Calculated properties

formula & symmetry & theory & remark & result \\
\hline
Ba4IrRh3Sb4F4 & I-42m, No. 121 & PET-MAD-S 1.6 (machine-learned potential) & - & volume of the unit cell (Z = 2) 730.8 Å³ \\
W3I7 & C2/c & r²SCAN & - & volume of the unit cell (Z = 8) 3105 Å³ \\
Nb2Si & I4/mcm & r²SCAN-L & - & volume of the unit cell (Z = 4) 195.7 Å³ \\
orthorhombic indium tungstate & - & GGA-PBEsol & - & volume of the unit cell 1287 Å³; number of formula units Z 4 \\
ordered Sc0.5Ga0.5N & P3m1, No. 156 & PET-OMAD-S+D3(BJ) (machine-learned potential) & - & volume of the unit cell (8 atoms) 99.94 Å³ \\
SbFeO3 & R3m & SevenNet-l3i5 (machine-learned potential) & - & volume of the unit cell (hexagonal axes) 204.1 Å³; number of formula units Z 3; volume per atom 13.61 Å³ \\
LaHgGa2Al4 & P4/mmm, No. 123 & vdW-DF-C09 & - & volume of the unit cell 163.0 Å³; number of formula units Z 1 \\
Pb2SnTiO6 & Fm-3m, No. 225 & GGA-PBEsol & - & volume of the unit cell 510.5 Å³; number of atoms in the cell 40 \\
Sc2Ir4GaAl & P4/mmm, No. 123 & r²SCAN & - & volume of the unit cell 119.6 Å³; number of formula units Z 1 \\
MgGa2GeN4 & Pmm2, No. 25 & PET-MAD-S 1.6 (machine-learned potential) & - & volume of the unit cell (Z = 1) 93.14 Å³ \\
CaCu3Al4O12 & Im-3 & r²SCAN & - & volume of the unit cell (Z = 2) 359.2 Å³ \\
Pt4Cu3 & R3, No. 146 & HSE & - & volume of the unit cell (hexagonal axes, Z = 3) 292.4 Å³; volume per atom 13.92 Å³ \\
PtIr2 & P-3m1 & LDA & - & volume of the unit cell 42.22 Å³; number of atoms in the cell 3 \\
ZrMo2O6 & P21/c & r²SCAN & - & volume of the unit cell (Z = 4) 413.3 Å³; volume per atom 11.48 Å³ \\
C2Si3 & R3m, No. 160 & GGA-PBEsol & - & volume of the unit cell (hexagonal axes, 30 atoms) 350.3 Å³; volume per atom 11.68 Å³ \\
GdSb8(BF3)2(BF4)5F38 & Cm, No. 8 & r²SCAN+rVV10 & - & volume of the unit cell (Z = 2) 2174 Å³ \\
BaScAlB2O7 & R3, No. 146 & r²SCAN & - & volume of the unit cell (hexagonal axes) 580.2 Å³; number of formula units Z 3 \\
TiTaReAu & P4/nmm & GGA-PBEsol & - & volume of the unit cell (8 atoms) 129.4 Å³; volume per atom 16.18 Å³ \\
Ga2AsI & Cm, No. 8 & rVV10 & - & volume of the unit cell (Z = 6) 712.6 Å³; volume per atom 29.69 Å³ \\
indium monosulfide & Pbca, No. 61 & r²SCAN & - & volume of the unit cell (Z = 8) 418.7 Å³ \\
Mn4GeC2As & P-6m2 & GGA-PBEsol & - & volume of the unit cell (Z = 1) 86.05 Å³ \\
Lu2Ni2Al & Immm & SevenNet-l3i5 (machine-learned potential) & - & volume of the unit cell 178.8 Å³; number of formula units Z 2 \\
IrMn & P4/mmm & GGA-PBEsol & - & volume of the unit cell (Z = 1) 25.33 Å³ \\
Na2BaSrBi2 & P-4m2, No. 115 & GGA-PBEsol & - & volume of the unit cell (6 atoms) 238.7 Å³ \\
CsCl-type potassium bromide & - & r²SCAN & - & volume of the unit cell (Z = 1) 62.81 Å³ \\
Sc3InYN5 & R3m & GGA-PBE & - & volume of the unit cell (hexagonal axes) 373.9 Å³; number of atoms in the cell 30 \\
VRe2O9 & Cmc21 & r²SCAN+rVV10 & - & volume of the unit cell (48 atoms) 712.3 Å³ \\
Ti2V3Pd & R-3m, No. 166 & r²SCAN & - & volume of the unit cell (hexagonal axes, 18 atoms) 268.5 Å³; volume per atom 14.92 Å³ \\
As4Al2NSb5 & Pm & MACE-MPA-0 (machine-learned potential) & doubtful: it relaxed to a cell whose proportions differ from the given one's by over 8% & volume of the unit cell (Z = 1) 326.9 Å³ \\
ordered Si0.5Ge0.5 & P-6m2, No. 187 & r²SCAN & - & volume of the unit cell (8 atoms) 170.5 Å³ \\
Y3NiIn3Sn2 & P-62m & SevenNet-0 (machine-learned potential) & - & volume of the unit cell 218.7 Å³; number of formula units Z 1 \\
Ni3Ti-type TiPd3 & - & HSE & - & volume of the unit cell 234.9 Å³; number of formula units Z 4 \\